Computed values

crystal  space group  method  result
La2S2Te  Immm, #71  SCAN+rVV10  unit-cell volume (10 atoms) 357.0 Å³
Sr2ZnSi  P2_1/m, #11  r2SCAN meta-GGA  unit-cell volume 236.1 Å³; number of formula units Z 2
In5GaAs2Sb4  C2, #5  PET-OMAD-S (machine-learned potential)  unit-cell volume (24 atoms) 750.8 Å³; volume per atom 31.28 Å³
MnPt15  Pm-3m, #221  SevenNet-l3i5 (machine-learned potential)  unit-cell volume 250.8 Å³; number of atoms in the cell 16
TlAuTe3  C2/c, #15  r2SCAN+rVV10  unit-cell volume (20 atoms) 641.6 Å³
Be5Zr  P6/mmm, #191  PET-MAD-S 1.6 (machine-learned potential)  unit-cell volume 62.25 Å³; number of atoms in the cell 6
AuCu  P-6m2, #187  EAM (force field)  unit-cell volume 27.77 Å³; number of atoms in the cell 2; volume per atom 13.88 Å³
Tl6Ti2VF18  P-3m1, #164  PBE+U  unit-cell volume 552.1 Å³; number of formula units Z 1